DFT results

## orthorhombic silver thiocyanate (AgSCN) in Pnnm, No. 58
r2SCAN meta-GGA results
S_vib(50 K): 28.8 J/(mol K)
S_vib(100 K): 58.8 J/(mol K)
S_vib(200 K): 102.0 J/(mol K)
S_vib(298 K): 132.0 J/(mol K)
S_vib(600 K): 190.8 J/(mol K)
S_vib(1000 K): 237.2 J/(mol K)
observed: AgSCN (thiocyanate, C2/c): standard entropy 31.3 cal/(mol K) (298 K)

## double perovskite Ca2CoTeO6
r2SCAN+U results
constant-volume heat capacity (Cv, 50 K): 24 J/(mol K)
constant-volume heat capacity (Cv, 100 K): 78 J/(mol K)
constant-volume heat capacity (Cv, 200 K): 155 J/(mol K)
constant-volume heat capacity (Cv, 298 K): 194 J/(mol K)
constant-volume heat capacity (Cv, 600 K): 232 J/(mol K)
constant-volume heat capacity (Cv, 1000 K): 243 J/(mol K)

## PtPb4 in P4/nbm, No. 125
r2SCAN meta-GGA results
E above hull: 0.0 meV per atom
E_coh per atom: 3.56 eV/atom
DOS(EF): 0.47 per eV per atom
bare electronic specific heat coefficient γ: 5.50 mJ/(mol K²)
calculated density: 12.33 g/cc
formation energy with SOC: -0.135 eV/atom

## amorphous Sn0.62In0.27Al0.11O1.81
r2SCAN+rVV10 results
remark: a learned potential made the glass
phonon entropy at 300 K: 2.37 k_B per atom
E_ZPE: 68.9 meV per atom

## MgZrNi2 in Fm-3m
PBEsol+DMFT results
electronic specific heat coefficient: 7.884 mJ/(mol K²)

## Y4PtTe2Se in P2/m
r2SCAN+rVV10 results
E above hull: 27 meV per atom
E_coh per atom: 5.55 eV/atom
DOS(EF): 0.50 per eV per atom
bare electronic specific heat coefficient γ: 9.52 mJ/(mol K²)
calculated density: 6.83 g/cc
formation energy with SOC: -1.641 eV/atom

## AlGeO3 in P-31m, No. 162
r2SCAN, harmonic results
upper-to-lower edge frequency ratio of the lowest phonon band gap (r2SCAN, 1 if no gap): 1.09
r2SCAN ZPE: 84.7 meV per atom
harmonic vibrational entropy at 298 K from r2SCAN: 67.0 J/(mol K)

## VMoRh in P4/nmm
r2SCAN meta-GGA results
E above hull: 48 meV per atom
E_coh per atom: 5.49 eV/atom
DOS(EF): 0.54 per eV per atom
bare electronic specific heat coefficient γ: 3.81 mJ/(mol K²)
calculated density: 9.64 g/cc

## amorphous Si24Ag20S56
r2SCAN+rVV10 results
remark: a learned potential made the glass
phonon entropy at 300 K: 3.73 k_B per atom
E_ZPE: 46.2 meV per atom

## SrNiGe3 in I4mm
PBEsol+DMFT results
electronic specific heat coefficient: 4.550 mJ/(mol K²)

## Ti3GeC2 in P63/mmc, double counting: fixed, bands: pbesol, kelvin: 600
PBEsol+DMFT at 600 K with a fixed double counting, paramagnetic results
charge gap of the paramagnetic DMFT solution: 0.0 eV
DMFT mass enhancement: 1.11
DMFT-calculated electronic heat capacity coefficient per f.u.: 5.6 mJ/(mol K²)
max. long-lived local moment mz (DMFT, PM phase): 0.05 Bohr magnetons
largest single-axis instantaneous local moment from dynamical mean-field theory: 1.55 Bohr magnetons
observed: Ti3GeC2 (MAX phase, P63/mmc): band gap 0 eV (a metal, no gap), Sommerfeld coefficient 6.42 mJ/(mol K²) (low-temperature heat capacity)

## Sr2NiPd2 in Immm
r2SCAN meta-GGA results
E above hull: 87 meV per atom
E_coh per atom: 3.69 eV/atom
DOS(EF): 0.43 per eV per atom
bare electronic specific heat coefficient γ: 5.10 mJ/(mol K²)
calculated density: 6.59 g/cc

## ZrNi7 in P-6m2, No. 187, with the lattice vectors of TaNi7
PBEsol+DMFT results
electronic specific heat coefficient: 55.264 mJ/(mol K²)

## K2Cd2OSe2 in C2/m, No. 12
r2SCAN+rVV10 results
S_vib(50 K): 43.4 J/(mol K)
S_vib(100 K): 114.8 J/(mol K)
S_vib(200 K): 214.9 J/(mol K)
S_vib(298 K): 280.0 J/(mol K)
S_vib(600 K): 398.3 J/(mol K)
S_vib(1000 K): 486.5 J/(mol K)

## (10-10)-oriented IrNi5 surface in P-62m, No. 189, 3.8 Å thick layer
PBEsol+DMFT results
electronic specific heat coefficient: 125.94 mJ/(mol K²)

## vanadium ditelluride (VTe2) in R3m, No. 160, free-standing 2D crystal, 1 layer thick
PBEsol+DMFT results
electronic specific heat coefficient: 22.458 mJ/(mol K²)